Calculated properties

Calculations on ZrFe4Si2 [Pnnm] with DFT (r2SCAN) yield an average on-site force constant of Zr of 127 N/m, an average on-site force constant of Fe of 185 N/m and an average on-site force constant of Si of 187 N/m.
Calculations on orthorhombic KSbClF3 [Pbca, no. 61] with DFT (r2SCAN) yield an average on-site force constant of K of 35 N/m, an average on-site force constant of Sb of 317 N/m, an average on-site force constant of Cl of 35 N/m and an average on-site force constant of F of 119 N/m.
With DFT (r2SCAN), we obtain for orthorhombic La3Ir [Pnma, no. 62] an average on-site force constant of La of 57 N/m and an average on-site force constant of Ir of 51 N/m.
With DFT (r2SCAN), we obtain for Ta4Ni2C [Fd-3m] an average on-site force constant of Ta of 242 N/m, an average on-site force constant of Ni of 134 N/m and an average on-site force constant of C of 312 N/m.
With DFT (r2SCAN), we obtain for LaC6N9 [Cmcm] an average on-site force constant of La of 174 N/m, an average on-site force constant of C of 941 N/m and an average on-site force constant of N of 623 N/m.
Calculations on orthorhombic Y3O2F5 [Pnma, no. 62] with DFT (r2SCAN) yield an average on-site force constant of Y of 261 N/m, an average on-site force constant of O of 197 N/m and an average on-site force constant of F of 99 N/m.
Calculations on trigonal Ba3ZnRu2O9 [P-3m1, no. 164] with DFT (r2SCAN) yield an average on-site force constant of Ba of 117 N/m, an average on-site force constant of Zn of 102 N/m, an average on-site force constant of Ru of 505 N/m and an average on-site force constant of O of 162 N/m.
With DFT (r2SCAN), we obtain for cubic Sr4Zn6F19 [I23, no. 197] an average on-site force constant of Sr of 86 N/m, an average on-site force constant of Zn of 154 N/m and an average on-site force constant of F of 76 N/m.
Calculations on B1 NdTe with r2SCAN+rVV10 yield an average on-site force constant of Nd of 74 N/m and an average on-site force constant of Te of 110 N/m.
Calculations on hexagonal CrRhAs [P-62m, no. 189] with DFT (r2SCAN) yield an average on-site force constant of Cr of 90 N/m, an average on-site force constant of Rh of 162 N/m and an average on-site force constant of As of 184 N/m.
With DFT (r2SCAN), we obtain for monoclinic SrMgP3O2N5 [P2_1/c, no. 14] an average on-site force constant of Sr of 84 N/m, an average on-site force constant of Mg of 160 N/m, an average on-site force constant of P of 829 N/m, an average on-site force constant of O of 308 N/m and an average on-site force constant of N of 452 N/m.
Calculations on Na2Cu3Ge4O12 [P-1] with DFT (r2SCAN) yield an average on-site force constant of Na of 63 N/m, an average on-site force constant of Cu of 225 N/m, an average on-site force constant of Ge of 568 N/m and an average on-site force constant of O of 264 N/m.
With DFT (r2SCAN), we obtain for rhombohedral MgS [R3m, no. 160] an average on-site force constant of Mg of 113 N/m and an average on-site force constant of S of 126 N/m.
With r2SCAN+rVV10, we obtain for monoclinic Ca2LaInTe4 [P2/m, no. 10] an average on-site force constant of Ca of 57 N/m, an average on-site force constant of La of 87 N/m, an average on-site force constant of In of 37 N/m and an average on-site force constant of Te of 63 N/m.
With DFT (r2SCAN), we obtain for KLi2BO3 [Pnma] an average on-site force constant of K of 41 N/m, an average on-site force constant of Li of 93 N/m, an average on-site force constant of B of 627 N/m and an average on-site force constant of O of 297 N/m.
With DFT (r2SCAN), we obtain for tetragonal Ba2HfO4 [I4/mmm, no. 139] an average on-site force constant of Ba of 102 N/m, an average on-site force constant of Hf of 365 N/m and an average on-site force constant of O of 143 N/m.